DFT results

* orthorhombic Ba7Ru2O12 [P21212], temperature: 300: DFT (r2SCAN) four-phonon (4ph) share of scattering among the phonons responsible for heat transport at 300 K from the Peierls–Boltzmann equation in r2SCAN 4.7 %, Λ at κ_cum/κL = 0.5 (r2SCAN phonon BTE, 300 K) 27.2 nm
* CuGaTeSe [Pmm2], temperature: 300: DFT (r2SCAN) four-phonon (4ph) share of scattering among the phonons responsible for heat transport at 300 K from the Peierls–Boltzmann equation in r2SCAN 13.8 %, Λ at κ_cum/κL = 0.5 (r2SCAN phonon BTE, 300 K) 92.4 nm
* cubic BeAlB [F-43m], temperature: 300, grain: 1: DFT (r2SCAN) four-phonon (4ph) share of scattering among the phonons responsible for heat transport at 300 K from the Peierls–Boltzmann equation in r2SCAN 5.3 %, Λ at κ_cum/κL = 0.5 (r2SCAN phonon BTE, 300 K) 77.5 nm